DFT results

GGA-PBEsol predicts that Co3Si2 (P-6m2, #187) (remark: another spin order may be lower) has a magnetic moment of 1.20 μB/formula unit. r²SCAN gives Fe3Si (Fm-3m) a total magnetization per formula unit of 6.06 μ_B. r²SCAN predicts that YFe2Ge2 (I4/mmm) has a net magnetic moment of 5.26 μB per formula unit. HSE gives CNiO3 (P6_322, #182) a total magnetic moment of 2.0 μB/formula unit. r²SCAN gives Co14CsFe6Ga10 (P-4m2, #115) (remark: the magnetic order is undecided) a total magnetization per formula unit of 34.39 μ_B. r²SCAN gives Ga2Li2PtZn (P-3m1, #164) a total magnetization per formula unit of 0.00 μ_B. r2SCAN+D4 gives Hf3TiPo2 (Pmma) a total magnetic moment of 0.00 μB/formula unit. rev-vdW-DF2 predicts that ScTa4Fe5 (P4/mmm) (remark: other calculations of this phase find no net moment) has a total spin moment of 2.76 μB per formula unit. r2SCAN+rVV10 gives Na3S4V (P-42_1c, #114) a magnetic moment per formula unit of 0.00 μB. HSE06+D3 predicts that Au3GaN20O56 (P-1, #2) has a total magnetic moment per formula unit of 0.00 μB. GGA-PBE gives Nb3Sn2Ta3 (R-3, #148) a net magnetic moment of 0.00 μB per formula unit. r²SCAN predicts that As2Sn3 (R-3m, #166) has a net magnetic moment of 0.00 μB per formula unit.